orthorhombic LaAu [Cmcm]
functional: r2SCAN
nearest neighbours (Au–Au): 3.14 Å
nearest neighbours (La–Au): 3.17 Å

rhombohedral LaPdCuAu [R3m]
functional: r2SCAN
nearest neighbours (Pd–Cu): 2.59 Å
nearest neighbours (Cu–Au): 2.66 Å
nearest neighbours (La–Pd): 3.12 Å

Na2Au3Si2 [C2/m]
functional: r2SCAN
nearest neighbours (Si–Si): 2.42 Å
nearest neighbours (Au–Si): 2.46 Å
nearest neighbours (Na–Au): 2.94 Å

orthorhombic Sc₂IrGa₆ [Cmmm]
functional: r2SCAN
nearest neighbours (Ga–Ga): 2.52 Å
nearest neighbours (Ir–Ga): 2.57 Å
nearest neighbours (Sc–Ga): 2.91 Å

NbFe4Pt [F-43m]
functional: r2SCAN
nearest neighbours (Fe–Fe): 2.39 Å
nearest neighbours (Fe–Pt): 2.82 Å
nearest neighbours (Nb–Fe): 2.82 Å

monoclinic Cu₂Au₄Zn₃ [C2/m]
functional: r2SCAN
nearest neighbours (Au–Zn): 2.64 Å
nearest neighbours (Cu–Au): 2.66 Å

rhombohedral SnSiO₃ [R3̄]
functional: r2SCAN+rVV10
nearest neighbours (Si–O): 1.77 Å
nearest neighbours (Sn–O): 2.12 Å

Pu7GeBr12 [R-3]
functional: r2SCAN+U
nearest neighbours (Pu–Ge): 2.95 Å
nearest neighbours (Pu–Br): 3.01 Å